First-principles data

CoNi<sub>2</sub>Ge (space group P4/mmm, No. 123) (lattice fixed to that of CoNi<sub>2</sub>Sn) was studied in PBEsol+DMFT, where its electronic heat capacity coefficient γ equals 61.64 mJ/(mol K²).
Within PBEsol+DMFT, Ti<sub>5</sub>Co<sub>6</sub>Zn(0 0 1) (space group Immm, No. 71) (t<sub>film</sub> = 6.2 Å) is found to have an electronic heat capacity coefficient γ of 25.12 mJ/(mol K²).